Computed values

According to r²SCAN+U, Ba2CrCu2F12 in P-1 has an elastic constant (C11) of 99.3 GPa, an elastic constant (C12) of 53.0 GPa, an elastic constant (C13) of 49.4 GPa, an elastic constant (C22) of 116 GPa, an elastic constant (C23) of 49.2 GPa and an elastic constant (C33) of 88.2 GPa.
According to HSE06 + spin-orbit coupling, p-type carriers in Bi6O20P4Pb in P-1 has a highest power factor over relaxation time (300 K) of 5.8 ×10¹⁰ W/(m K² s), a highest power factor over relaxation time (600 K) of 9.2 ×10¹⁰ W/(m K² s) and a highest power factor over relaxation time (900 K) of 11 ×10¹⁰ W/(m K² s).
According to DFT (r2SCAN), Pd5HgAs in P4/mmm has a shear modulus of 46.8 GPa, a Young's modulus of 127 GPa, a Poisson ratio of 0.36, a density of 11.7 g/cm³, a hydrostatic bulk modulus of 155 GPa and a universal anisotropy index of 0.39.
At the r²SCAN+rVV10 level, the CuAl2(101)/AgTaF6(001) interface (remark: this method failed a lab check: work of separation) shows a work of separation of 1.01 J/m².
According to DFT (r2SCAN), Mg7Mn in P-6m2 has an elastic constant (C11) of 77.8 GPa, an elastic constant (C12) of 30.5 GPa, an elastic constant (C13) of 19.1 GPa, an elastic constant (C33) of 87.2 GPa and an elastic constant (C44) of 29.6 GPa.
At the DFT-PBEsol level, HfNb2N in P4/nmm (+3% biaxial strain in the (001) plane) shows a lowest optical phonon at the zone centre (negative if imaginary) of 76.03 cm⁻¹.
According to r²SCAN+U and HSE06, Ni2O6SnZr in R3 has a strongest infrared line of 391 cm-1, a strongest infrared line's intensity of 1850 km/mol, a total infrared intensity of 8132 km/mol and a highest polar longitudinal frequency of 719 cm-1.
At the hybrid DFT (HSE06) level, Be2F8K2Sr in R-3m shows an electronic permittivity of 1.98, a refractive index of 1.41, a birefringence of 0.006, a reflectance below the gap of 0.029 and an electronic polarisability of 10.0 Å³ per formula unit.